RuRh3Co2 (P3m1, trigonal) by DFT-r2SCAN → volume of the unit cell (6 atoms) 77.19 Å³, volume per atom 12.87 Å³
Sr3TiO5 (P4/mmm, tetragonal) by DFT-r2SCAN → volume of the unit cell 131.2 Å³, number of formula units Z 1